Task: estimate the PET-OMat-S (machine-learned potential) result for Cr$_{8}$Al$_{3}$C (P422).
Answer: C$_{44}$ 72.98 GPa, Poisson's ratio (Voigt–Reuss–Hill average) 0.345, longitudinal wave velocity of the polycrystalline aggregate 6.382 km/s, v$_{t}$ (polycrystal) 3.101 km/s and Θ$_{D}$ (elastic) 453.4 K

Task: estimate the r2SCAN result for NbCoSn (F$\bar{4}$3m).
Answer: average vibrational frequency of the niobium atoms 189 cm⁻¹, average vibrational frequency of the cobalt atoms 235 cm⁻¹ and average vibrational frequency of the tin atoms 162 cm⁻¹

Task: estimate the r2SCAN result for BaV$_{2}$SiO$_{8}$ (C2/m).
Answer: electron effective mass m* 3.10 mₑ

Task: estimate the r2SCAN result for the (100) surface plane of quadruple perovskite PrCu3Ru4O12 (terminated by PrCu3O4 over 2 O and, on the other side, terminated by 2 O over 2 O and 4 Ru).
Answer: mean specific surface energy 1.47 J/m^2 and isotropic part of the mean tensile surface stress 0.6 N/m

Task: estimate the r²SCAN+rVV10 result for the Ag(111)/CaO(001) interface (remark: this method failed a lab check: a work of adhesion's change between two substrates).
Answer: separation work 0.740 J/m^2, work of adhesion (limited to the metal's work of cohesion) 0.739 J/m^2 and contact angle (CA) 114 °

Q: What does HSE06 give for Rb$_{2}$AuI (Cmcm)?
A: The computed direct gap E$_{g}$,dir is 0.961 eV.

Q: What does r²SCAN+rVV10 give for single-layer PbI$_{2}$ in contact with Os(0001) (remark: the sheet didn't stay whole)?
A: The unrelaxed interfacial cleavage energy is 1.17 J/m^2, the monolayer–substrate separation is 2.67 Å, the WF of the contact is 5.43 eV and the vacuum level shift on adding the 2D layer is -1.10 eV.

Q: What does r2SCAN give for MgCuZn (Imma)?
A: The D$_{calc}$ is 5.72 g/cm³, the formation energy with respect to competing phases is -19 meV/atom, the cohesive energy is 2.57 eV atom⁻¹ and the DOS at the Fermi level is 0.23 per eV per atom.

Task: estimate the r2SCAN result for K$_{6}$MgO$_{4}$ (P6$_{3}$mc).
Answer: electron effective mass m* 0.60 mₑ

Task: estimate the SevenNet-l3i5 (machine-learned potential) result for BaCaScTiO$_{6}$ (F$\bar{4}$3m).
Answer: lowest optical phonon frequency at Γ (imaginary shown as negative) -150.4 cm⁻¹

Q: What does r2SCAN give for Ti4Ta2C3As3 (C2/c)?
A: The principal EFG component V$_{zz}$ at the Ta site is 3.06 ×10²¹ V/m², the η$_{Q}$(Ta) is 0.20, the size of the Ta NMR quadrupolar coupling C$_{Q}$ is 234 MHz and the highest-frequency Ta NQR line is 50.0 MHz.

Q: What does r²SCAN shifted to the HSE06 gap+SOC give for AgBiGe$_{2}$O$_{6}$ (C2/c)?
A: The RI at 589 nm (almost normal to the bc plane) is 2.09, the n at 589 nm along the indicatrix axis 9° from the crystallographic c axis is 2.09 and the real part of the refractive index for E ∥ b at 589 nm is 2.11.

Q: What does r²SCAN+rVV10 shifted to the HSE06 gap give for ordered SnTe$_{0.5}$Se$_{0.5}$ (Pmc2$_{1}$)?
A: The computed E$_{onset}$ − E$_{g}$ is 0.34 eV, the photon energy at which the direct absorption coefficient reaches 10 μm⁻¹ is 1.52 eV, the optical absorption coefficient for vertical transitions at a wavelength of 589 nm is 47 per μm and the η$_{max}$ of an ideal 0.5 μm thick solar cell (direct transitions only) is 20.1 %.

Task: estimate the r²SCAN+rVV10 result for Rb$_{2}$ThSnTe$_{4}$ (P2/m).
Answer: computed smallest same-k valence-to-conduction gap with SOC 1.27 eV

Task: estimate the r2SCAN result for a (0 0 1)-oriented surface of Y$_{2}$NiRu (P4/mmm) (top layer a half-occupied layer of Ni, then Y).
Answer: γ$_{surf}$ 1.48 J/m^2

Q: What does r²SCAN+rVV10 give for Y5Sb3 (Pnma)?
A: The Y 4d projected DOS at the Fermi level (states/eV per Y atom) is 0.94, the Sb 5s projected DOS at the Fermi level (states/eV per Sb atom) is 0.006 and the Sb 5p projected DOS at the Fermi level (states/eV per Sb atom) is 0.081.

Task: estimate the SevenNet-0 (machine-learned potential) result for a neutral In monovacancy (site 3 of 3) in YSc$_{2}$In$_{3}$N$_{6}$ (Pmm2) (24-atom supercell, elemental reference states).
Answer: E$_{form}$ 2.12 eV

Task: estimate the r2SCAN result for a film, in (001) orientation, of MgRuO$_{4}$ (~8 Å slab cut parallel to {101} of the tetragonal parent structure, with Se occupying the outermost O sites) (remark: doubtful).
Answer: work function Φ 5.97 eV

Q: What does r2SCAN give for YRuGa$_{4}$ (Pmma)?
A: The CIELAB lightness is 77, the CIE 1976 a* coordinate is -1, the CIE 1976 b* coordinate is 1 and the CIELAB chroma C* is 1.

Q: What does HSE06 give for Li$_{10}$PbSi$_{2}$O$_{10}$ (C2/m)?
A: The computed minimum direct energy gap is 4.01 eV, the computed energy gap including spin-orbit interaction is 3.87 eV and the computed smallest same-k valence-to-conduction gap with SOC is 3.87 eV.

Task: estimate the rev-vdW-DF2 result for LuCo3B2 (P6/mmm).
Answer: net magnetization 0.00 Bohr magnetons per atom

Q: What does r2SCAN give for ordered Sn$_{0.5}$Ge$_{0.5}$Te (Cm) (temperature: 300)?
A: The lattice thermal conductivity along the c axis at 300 K (BTE, r2SCAN) is 1.89 W/(m·K).

Q: What does r2SCAN give for EuPt$_{2}$ (Fd$\bar{3}$m)?
A: The computed energy gap including spin-orbit interaction is 0.00 eV.

Q: What does r²SCAN+U give for ZnCo$_{3}$Fe$_{8}$O$_{16}$ (P$\bar{4}$m2)?
A: The cell volume per atom is 10.8 A^3/atom.

Q: What does r²SCAN+rVV10 give for amorphous Ta58Pb42 oxide (remark: a learned potential made the glass; this method failed its lab check; its conductivities tend to be low)?
A: The Allen-Feldman thermal conductivity at 600 K is 0.572 W/(m·K).

Task: estimate the r2SCAN result for PdNb$_{2}$O$_{6}$ (C2/c) (absolute temperature 300 K).
Answer: κ$_{L}$ 5.9 W/(m·K), phonon thermal conductivity of the isotopically pure crystal 5.9 W/(m·K), phonon thermal conductivity for a grain size of 100 nm 4.1 W/(m·K), lattice thermal diffusivity 2.4 mm²/s, constant-volume volumetric heat capacity ρc_v 2.41 MJ/(m³ K) and mode-heat-capacity-weighted average anharmonic linewidth as a percentage of frequency 1.9

Q: What does r²SCAN+U give for NaLiUI6 (P-31c)?
A: The electron occupation of the 6d subshell per uranium atom is 2.3, the electron occupation of the 5f subshell per uranium atom is 2.8, the centroid of the occupied U 5f PDOS (E$_{VBM}$ = 0) is -0.77 eV, the electron occupation of the 5p subshell per iodine atom is 5.3 and the centroid of the occupied I 5p PDOS (E$_{VBM}$ = 0) is -1.37 eV.

Task: estimate the r2SCAN result for LaPd12 (I4/mmm).
Answer: closest Pd–Pd contact distance 2.62 Å and first-neighbor distance r(La–Pd) 3.19 Å

Q: What does r2SCAN give for Ag$_{4}$OF (P2/m)?
A: The Ag 4d projected DOS at the Fermi level (states/eV per Ag atom) is 0.080, the O 2p projected DOS at the Fermi level (states/eV per O atom) is 0.60 and the F 2p projected DOS at the Fermi level (states/eV per F atom) is 0.037.

Task: estimate the r²SCAN+DMFT at 600 K with a fixed double counting, paramagnetic result for Y$_{6}$Ir$_{5}$ (I4/mmm) (double counting: fixed, bands: r2scan, kelvin: 600).
Answer: paramagnetic DMFT band gap 0.0 eV, m*/m$_{band}$ (DMFT) 1.09, DMFT local moment m$_{loc}$ on long timescales 0.10 μB and DMFT local moment μ$_{loc}$ (instantaneous) 1.268 μB

Task: estimate the r²SCAN+D3(BJ) result for a sheet of WMoS4 (Cmm2) (1 layer).
Answer: energy of cleavage 0.42 J/m^2

Task: estimate the r2SCAN result for skutterudite CeRu4Sb12.
Answer: Ce 5d projected DOS at the Fermi level (states/eV per Ce atom) 0.095, Ce 4f projected DOS at the Fermi level (states/eV per Ce atom) 0.80, Ru 4d projected DOS at the Fermi level (states/eV per Ru atom) 0.29, Sb 5s projected DOS at the Fermi level (states/eV per Sb atom) 0.007 and Sb 5p projected DOS at the Fermi level (states/eV per Sb atom) 0.24